Compound & Space group & Functional & Volume of the conventional unit cell (20 atoms) [Å³] \\
\hline
CaCu$_4$O$_5$ & Pmmn & r2SCAN+U+rVV10 & 215.2 \\